Computed values

We ran r2SCAN meta-GGA on Hf2MoRu in P4/mmm and found that its width of the hyperbolic region is 0.00 eV and its mean imaginary dielectric constant ε₂ due to interband transitions at wavelengths of 800 to 2500 nm is 28.

We ran r2SCAN meta-GGA on Cu2NbTi2Zn5 in P4/mbm, No. 127 and found that its width of the hyperbolic region is 0.00 eV and its mean imaginary dielectric constant ε₂ due to interband transitions at wavelengths of 800 to 2500 nm is 41.

When Ba2Ga4Pd5 in Fmmm, No. 69 is calculated with r2SCAN meta-GGA, the width of the hyperbolic region is 0.00 eV and the mean imaginary dielectric constant ε₂ due to interband transitions at wavelengths of 800 to 2500 nm is 46.

We ran r2SCAN meta-GGA on Bi2Pd8Sb in Immm, No. 71 and found that its width of the hyperbolic region is 0.00 eV and its mean imaginary dielectric constant ε₂ due to interband transitions at wavelengths of 800 to 2500 nm is 40.

We ran r2SCAN meta-GGA on Ba3In3PtSn2 in P-62m, No. 189 and found that its width of the hyperbolic region is 0.00 eV and its mean imaginary dielectric constant ε₂ due to interband transitions at wavelengths of 800 to 2500 nm is 30.

When Nb4SnC2Sb in P-6m2 is calculated with r2SCAN meta-GGA, the width of the hyperbolic region is 0.00 eV and the mean imaginary dielectric constant ε₂ due to interband transitions at wavelengths of 800 to 2500 nm is 40.

When Ni9Zn2Zr in P4/mmm, No. 123 is calculated with r2SCAN meta-GGA, the width of the hyperbolic region is 0.00 eV and the mean imaginary dielectric constant ε₂ due to interband transitions at wavelengths of 800 to 2500 nm is 51.

When IrMg2Ni3 in R-3m, No. 166 is calculated with r2SCAN meta-GGA, the width of the hyperbolic region is 0.00 eV and the mean imaginary dielectric constant ε₂ due to interband transitions at wavelengths of 800 to 2500 nm is 51.

We ran r2SCAN meta-GGA on Au9LaSn2 in R-3m, No. 166 and found that its width of the hyperbolic region is 0.00 eV and its mean imaginary dielectric constant ε₂ due to interband transitions at wavelengths of 800 to 2500 nm is 53.

We ran r²SCAN+rVV10 on As2Ca2Sb in P4/mbm, No. 127 and found that its width of the hyperbolic region is 0.03 eV and its mean imaginary dielectric constant ε₂ due to interband transitions at wavelengths of 800 to 2500 nm is 35.

When CoGe3Sr in I4mm, No. 107 is calculated with r2SCAN meta-GGA, the width of the hyperbolic region is 0.00 eV and the mean imaginary dielectric constant ε₂ due to interband transitions at wavelengths of 800 to 2500 nm is 41.

We ran r2SCAN meta-GGA on As2STi5 in Pbam, No. 55 and found that its width of the hyperbolic region is 0.00 eV and its mean imaginary dielectric constant ε₂ due to interband transitions at wavelengths of 800 to 2500 nm is 44.

When CaGa3Pd4Sr2 in P-4m2, No. 115 is calculated with r2SCAN meta-GGA, the width of the hyperbolic region is 0.00 eV and the mean imaginary dielectric constant ε₂ due to interband transitions at wavelengths of 800 to 2500 nm is 34.

When AuIn2Rh2 in P4/mbm, No. 127 is calculated with r2SCAN meta-GGA, the width of the hyperbolic region is 0.00 eV and the mean imaginary dielectric constant ε₂ due to interband transitions at wavelengths of 800 to 2500 nm is 33.

We ran r2SCAN meta-GGA on Ca3Pt2Si4 in C2/m and found that its width of the hyperbolic region is 0.00 eV and its mean imaginary dielectric constant ε₂ due to interband transitions at wavelengths of 800 to 2500 nm is 25.

We ran r2SCAN meta-GGA on Ni2WZn in P4/mmm, No. 123 and found that its width of the hyperbolic region is 0.00 eV and its mean imaginary dielectric constant ε₂ due to interband transitions at wavelengths of 800 to 2500 nm is 34.